First-principles data

Ti$_4$O$_5$ (No. 87) was studied in MACE-MPA-0 (machine-learned potential), where its unit cell volume (18 atoms) equals 185.1 Å³ and its volume per atom equals 10.28 Å³.
Zr$_3$Hf$_3$Si$_2$O$_{16}$ (No. 5) was studied in MACE-MPA-0+D3(BJ) (machine-learned potential), where its unit cell volume equals 516.9 Å³ and its number of formula units Z equals 2.
Within HSE06, RaNiO3 (Imma) is found to have a unit cell volume of 316.0 Å³, a number of atoms in the cell of 20 and a volume per atom of 15.80 Å³.
ZnCN2 (R-3m) was studied in vdW-DF2, where its unit cell volume (hexagonal axes) equals 140.7 Å³ and its number of formula units Z equals 3.